First-principles data

## CdZnTe2 (P3m1)
DFT (PBEsol) results
volume of the unit cell (8 atoms): 246.0 Å³